Calculated properties

According to r2SCAN, CoNb3S6 in P6_322 has a volume of the conventional unit cell (20 atoms) of 349.2 Å³.
At the Stillinger-Weber (force field) level, Cd4S3Se in Amm2 shows a unit cell volume of 408.3 Å³, a number of atoms in the cell of 16 and a volume per atom of 25.52 Å³.
According to PBE, Sc4YN5 in I4/mmm has a cell volume V (Z = 2) of 245.0 Å³.
At the rSCAN level, CsAu in Pm-3m shows a unit-cell volume of 78.48 Å³ and a number of atoms in the cell of 2.
According to PBEsol, W2MnB4 in Immm has a conventional cell volume (14 atoms) of 127.7 Å³.
According to AM05, SnO2 in Pmn2_1 (remark: doubtful: it relaxed to a cell whose proportions differ from the given one's by over 8%) has a cell volume (6 atoms) of 66.97 Å³ and a volume per atom of 11.16 Å³.
According to MACE-MPA-0 (machine-learned potential), Ni2CuSn4 in R-3m has a volume of the unit cell (hexagonal axes, Z = 3) of 407.0 Å³ and a volume per atom of 19.38 Å³.
At the HSEsol level, Cs11LiPd6I12Cl24 in P1 shows a cell volume of 1743 Å³ and a number of formula units Z of 1.
According to MACE-MPA-0 (machine-learned potential), Pt3Mg in I4/mmm has a unit cell volume (Z = 2) of 124.6 Å³.
According to r2SCAN+rVV10, Ga2B2N3As in Pmm2 has a unit-cell volume of 113.5 Å³ and a number of formula units Z of 1.
At the LDA level, ordered ZnGeP1.5Sb0.5 in C2 shows a cell volume of 335.2 Å³, a number of atoms in the cell of 16 and a volume per atom of 20.95 Å³.
At the rev-vdW-DF2 level, CdSiSb2 in R3m shows a conventional cell volume (hexagonal axes) of 378.4 Å³ and a number of formula units Z of 3.
According to AM05, TiGe2TaO6 in Fm-3m has a cell volume of 481.1 Å³ and a number of atoms in the cell of 40.
At the r2SCAN level, Ni4InSb in P-6m2 shows a unit cell volume of 81.54 Å³ and a number of atoms in the cell of 6.
According to r2SCAN, PbUO4 in Pbcm has a unit-cell volume of 367.7 Å³ and a number of formula units Z of 4.
At the PET-OMAD-S (machine-learned potential) level, ordered Hf0.5Zr0.5O2 in R-3m shows a unit cell volume (hexagonal axes) of 192.5 Å³, a number of atoms in the cell of 18 and a volume per atom of 10.69 Å³.
At the LDA level, Sc2AlN3 in C2/m shows a unit cell volume (24 atoms) of 239.8 Å³.
According to r2SCAN, Li5TlS4 in P-3m1 has a unit cell volume (Z = 2) of 374.6 Å³ and a volume per atom of 18.73 Å³.
At the GFN1-xTB (tight binding) level, BP in Fmm2 shows a unit cell volume of 128.4 Å³ and a number of atoms in the cell of 8.
At the r2SCAN level, NaCsTe in F-43m shows a unit cell volume (12 atoms) of 583.9 Å³ and a volume per atom of 48.66 Å³.
At the r2SCAN level, Cd5Hg3S7Te in Cm shows a unit cell volume of 857.9 Å³ and a number of formula units Z of 2.
According to r2SCAN, hexagonal close-packed Ru has a unit cell volume of 27.09 Å³, a number of atoms in the cell of 2 and a volume per atom of 13.55 Å³.
According to r2SCAN, Cs2Au2SnS4 in Fddd has a conventional cell volume of 2249 Å³ and a number of atoms in the cell of 72.
At the MACE-MPA-0 (machine-learned potential) level, NiCo2Si6 in Immm shows a unit-cell volume of 235.3 Å³, a number of atoms in the cell of 18 and a volume per atom of 13.07 Å³.